CuAl3As2Se2 (P-4m2) / r2SCAN / calculated least direct gap 1.39 eV
orthorhombic ScCaRbF6 (Imma) / HSE06 / calculated least direct gap 8.12 eV / calculated band gap with spin-orbit coupling 8.09 eV
Fe2VAl (R3m) / HSE06 / calculated least direct gap 1.21 eV
rhombohedral MgCuLuTe3 (R3m) / HSE06 / calculated least direct gap 2.18 eV
monoclinic HfCrCuS4 (P2) / HSE06 / calculated least direct gap 1.77 eV / calculated band gap with spin-orbit coupling 1.57 eV
cubic HgSr2Ge (Fm-3m) / HSE06 / calculated least direct gap 0.42 eV
trigonal C8H5F3N2 (P3_2) / r2SCAN+rVV10 / calculated least direct gap 3.44 eV
C6H10 (P-1) / HSE06 / calculated least direct gap 5.85 eV / calculated band gap with spin-orbit coupling 5.84 eV
orthorhombic ordered BeTe0.5Se0.5 (Pna2_1) / HSE06+D3 / calculated least direct gap 3.38 eV / calculated band gap with spin-orbit coupling 3.01 eV / density 4.99 g/cm³ / energy above competing phases 29 meV/atom
NaPb2BiSe4 (P2/m) / HSE06 / calculated least direct gap 0.48 eV / calculated band gap with spin-orbit coupling 0.07 eV / calculated least direct gap with spin-orbit coupling 0.47 eV
Cs2TlInCl6 (Fm-3m) / HSE06 / calculated least direct gap 3.96 eV / calculated band gap with spin-orbit coupling 3.15 eV / calculated least direct gap with spin-orbit coupling 3.88 eV
tetragonal Zn2AsBr (I-42d) / HSE06 / calculated least direct gap 2.30 eV / calculated band gap with spin-orbit coupling 2.18 eV